According to r²SCAN, Ir2La3PtZn3 (P-62m) has a field gradient Vzz (La) of 4.63 ×10²¹ V/m², a quadrupole coupling size (La) of 23.0 MHz, a highest NQR line (La) of 4.84 MHz, a field gradient Vzz (Zn) of 2.53 ×10²¹ V/m² and a field gradient's asymmetry (Zn) of 0.20.

According to r²SCAN, Ba2Au5Ga3 (Ibam) has a field gradient Vzz (Ba) of -2.20 ×10²¹ V/m², a field gradient's asymmetry (Ba) of 0.10, a quadrupole coupling size (Ba) of 12.6 MHz and a highest NQR line (Ba) of 6.29 MHz.